DFT results

Crystal; Symmetry; Theory; Result
K2SnSe3; P-1; r²SCAN+rVV10; "K RMS displacement per axis at 298 K 0.181 Å; Sn RMS displacement per axis at 298 K 0.140 Å; Se RMS displacement per axis at 298 K 0.163 Å"
orthorhombic MgFeInO4; Imma, orthorhombic; r²SCAN+U; "Mg RMS displacement per axis at 298 K 0.074 Å; Fe RMS displacement per axis at 298 K 0.063 Å; In RMS displacement per axis at 298 K 0.063 Å; O RMS displacement per axis at 298 K 0.073 Å"
KIO4; I41/a; r²SCAN; "K RMS displacement per axis at 298 K 0.139 Å; I RMS displacement per axis at 298 K 0.116 Å; O RMS displacement per axis at 298 K 0.147 Å"
AlCr5Se8; F-43m; r²SCAN; "Al RMS displacement per axis at 298 K 0.087 Å; Cr RMS displacement per axis at 298 K 0.087 Å; Se RMS displacement per axis at 298 K 0.086 Å"
monoclinic K2Cd2O3; P2_1/c, monoclinic; r²SCAN; "K RMS displacement per axis at 298 K 0.157 Å; Cd RMS displacement per axis at 298 K 0.114 Å; O RMS displacement per axis at 298 K 0.136 Å"
Cs2KBP2; C2/m; r²SCAN+rVV10; "Cs RMS displacement per axis at 298 K 0.188 Å; K RMS displacement per axis at 298 K 0.191 Å; B RMS displacement per axis at 298 K 0.154 Å; P RMS displacement per axis at 298 K 0.181 Å"
α-MnAs; P63/mmc; r²SCAN; "Mn RMS displacement per axis at 298 K 0.089 Å; As RMS displacement per axis at 298 K 0.085 Å"
Ba2MgB6O12; R-3; r²SCAN; "Ba RMS displacement per axis at 298 K 0.091 Å; Mg RMS displacement per axis at 298 K 0.086 Å; B RMS displacement per axis at 298 K 0.088 Å; O RMS displacement per axis at 298 K 0.103 Å"
tetragonal Fe6AlGe; P4/mmm, tetragonal; r²SCAN; "Fe RMS displacement per axis at 298 K 0.071 Å; Al RMS displacement per axis at 298 K 0.071 Å; Ge RMS displacement per axis at 298 K 0.069 Å"
triclinic NdVO3; P-1, triclinic; r²SCAN+U; "Nd RMS displacement per axis at 298 K 0.068 Å; V RMS displacement per axis at 298 K 0.056 Å; O RMS displacement per axis at 298 K 0.076 Å"
monoclinic Ta6S; -; r²SCAN; "Ta RMS displacement per axis at 298 K 0.061 Å; S RMS displacement per axis at 298 K 0.068 Å"
monoclinic lithium tetrabromogallate (LiGaBr4); P2_1/c, monoclinic; r²SCAN+rVV10; "Li RMS displacement per axis at 298 K 0.211 Å; Ga RMS displacement per axis at 298 K 0.145 Å; Br RMS displacement per axis at 298 K 0.165 Å"
hexagonal Zn4InGaO7; P6_3/mmc, hexagonal; r²SCAN; "Zn RMS displacement per axis at 298 K 0.082 Å; In RMS displacement per axis at 298 K 0.069 Å; Ga RMS displacement per axis at 298 K 0.068 Å; O RMS displacement per axis at 298 K 0.079 Å"
monoclinic Na2CuF4; P2_1/c, monoclinic; r²SCAN; "Na RMS displacement per axis at 298 K 0.118 Å; Cu RMS displacement per axis at 298 K 0.094 Å; F RMS displacement per axis at 298 K 0.113 Å"
NiBe; Pm-3m; r²SCAN; "Ni RMS displacement per axis at 298 K 0.061 Å; Be RMS displacement per axis at 298 K 0.078 Å"
alpha-Gd2NCl3; -; r²SCAN; "Gd RMS displacement per axis at 298 K 0.085 Å; N RMS displacement per axis at 298 K 0.087 Å; Cl RMS displacement per axis at 298 K 0.131 Å"
monoclinic Cu2SiTe3; Cc, monoclinic; r²SCAN+rVV10; "Cu RMS displacement per axis at 298 K 0.125 Å; Si RMS displacement per axis at 298 K 0.100 Å; Te RMS displacement per axis at 298 K 0.101 Å"
monoclinic ZrTiS4; C2/m, monoclinic; r²SCAN+rVV10; "Zr RMS displacement per axis at 298 K 0.105 Å; Ti RMS displacement per axis at 298 K 0.130 Å; S RMS displacement per axis at 298 K 0.090 Å"
orthorhombic CuCrGeS4; Imma, orthorhombic; r²SCAN; "Cu RMS displacement per axis at 298 K 0.097 Å; Cr RMS displacement per axis at 298 K 0.071 Å; Ge RMS displacement per axis at 298 K 0.083 Å; S RMS displacement per axis at 298 K 0.076 Å"
rhombohedral ScAl(BO3)2; R-3, rhombohedral; r²SCAN; "Sc RMS displacement per axis at 298 K 0.064 Å; Al RMS displacement per axis at 298 K 0.058 Å; B RMS displacement per axis at 298 K 0.063 Å; O RMS displacement per axis at 298 K 0.067 Å"
FeAs2; Pnnm; r²SCAN; "Fe RMS displacement per axis at 298 K 0.053 Å; As RMS displacement per axis at 298 K 0.059 Å"
rhombohedral Sr2FeRhO6; R-3, rhombohedral; r²SCAN+U; "Sr RMS displacement per axis at 298 K 0.085 Å; Fe RMS displacement per axis at 298 K 0.064 Å; Rh RMS displacement per axis at 298 K 0.053 Å; O RMS displacement per axis at 298 K 0.096 Å"
Sr2ZnSi2O7; P-421m; r²SCAN; "Sr RMS displacement per axis at 298 K 0.088 Å; Zn RMS displacement per axis at 298 K 0.081 Å; Si RMS displacement per axis at 298 K 0.071 Å; O RMS displacement per axis at 298 K 0.094 Å"
tetragonal Ac3O4I; P4/mmm, tetragonal; r²SCAN; "Ac RMS displacement per axis at 298 K 0.079 Å; O RMS displacement per axis at 298 K 0.095 Å; I RMS displacement per axis at 298 K 0.145 Å"
hexagonal La3CdAlS7; P6_3, hexagonal; r²SCAN; "La RMS displacement per axis at 298 K 0.095 Å; Cd RMS displacement per axis at 298 K 0.102 Å; Al RMS displacement per axis at 298 K 0.092 Å; S RMS displacement per axis at 298 K 0.097 Å"
tetragonal Mn2FeF6; P4_2/mnm, tetragonal; r²SCAN+U; "Mn RMS displacement per axis at 298 K 0.093 Å; Fe RMS displacement per axis at 298 K 0.087 Å; F RMS displacement per axis at 298 K 0.120 Å"
hexagonal Ca3SbBO3; P6_3/mmc, hexagonal; r²SCAN; "Ca RMS displacement per axis at 298 K 0.090 Å; Sb RMS displacement per axis at 298 K 0.087 Å; B RMS displacement per axis at 298 K 0.077 Å; O RMS displacement per axis at 298 K 0.098 Å"
orthorhombic Sr3GeTe4; Pmn2_1, orthorhombic; r²SCAN+rVV10; "Sr RMS displacement per axis at 298 K 0.116 Å; Ge RMS displacement per axis at 298 K 0.172 Å; Te RMS displacement per axis at 298 K 0.120 Å"
monoclinic Ba2RhOF6; Cc, monoclinic; r²SCAN; "Ba RMS displacement per axis at 298 K 0.095 Å; Rh RMS displacement per axis at 298 K 0.081 Å; O RMS displacement per axis at 298 K 0.104 Å; F RMS displacement per axis at 298 K 0.119 Å"
ZrCoAs; F-43m; r²SCAN; "Zr RMS displacement per axis at 298 K 0.059 Å; Co RMS displacement per axis at 298 K 0.064 Å; As RMS displacement per axis at 298 K 0.062 Å"
spinel magnesium thioaluminate; -; r²SCAN; "Mg RMS displacement per axis at 298 K 0.090 Å; Al RMS displacement per axis at 298 K 0.088 Å; S RMS displacement per axis at 298 K 0.082 Å"
monoclinic yttrium niobate (YNbO4); P2/c, monoclinic; r²SCAN; "Y RMS displacement per axis at 298 K 0.063 Å; Nb RMS displacement per axis at 298 K 0.059 Å; O RMS displacement per axis at 298 K 0.078 Å"